DFT results

Y-Ni-Ir compound YNi2Ir3 (space group #191) / DFT (r2SCAN) / 4d orbital population per Y atom (occupied states) 2.1 / mean energy of the filled yttrium 4d states measured from the Fermi level -2.89 eV / 3d orbital population per Ni atom (occupied states) 8.8 / mean energy of the filled nickel 3d states measured from the Fermi level -1.96 eV / 5d orbital population per Ir atom (occupied states) 8.0 / mean energy of the filled iridium 5d states measured from the Fermi level -3.32 eV
barium iron titanium oxide (Ba4FeTi2O10) (space group #64) / r2SCAN+U / 2p orbital population per O atom (occupied states) 5.1 / oxygen 2p band centre (filled states only, valence band top at zero) -2.27 eV
hafnium telluride (Hf2Te3) (space group #148) / r2SCAN+rVV10 / 5d orbital population per Hf atom (occupied states) 3.1 / mean energy of the filled hafnium 5d states measured from the Fermi level -3.21 eV / 5s orbital population per Te atom (occupied states) 1.7 / mean energy of the filled tellurium 5s states measured from the Fermi level -12.25 eV / 5p orbital population per Te atom (occupied states) 4.4 / mean energy of the filled tellurium 5p states measured from the Fermi level -3.91 eV
Zn2Rb2SbAs (space group #187) / r2SCAN+rVV10 / 5p orbital population per Sb atom (occupied states) 4.7 / mean energy of the filled antimony 5p states measured from the Fermi level -2.13 eV / 4s orbital population per As atom (occupied states) 1.8 / mean energy of the filled arsenic 4s states measured from the Fermi level -10.59 eV / 4p orbital population per As atom (occupied states) 4.6 / mean energy of the filled arsenic 4p states measured from the Fermi level -2.26 eV